Simulation summary

DFT (r2SCAN) gives Ag4 S7 Te1 (Pm, #6) a total magnetic moment per formula unit of 0.00 μB.
DFT (r2SCAN) predicts that Ba2 Bi1 O6 Y1 (C2/m, #12) has a net magnetic moment of 0.00 μB per formula unit.
r²SCAN+rVV10 gives Al1 Ba1 Se4 Y1 (P2_1, #4) a M_tot per f.u. of 0.00 μ_B.
r²SCAN+SOC predicts that Ba2 Mo1 O6 W1 (Fm-3m, #225) has a net moment per formula unit of 2.01 μB.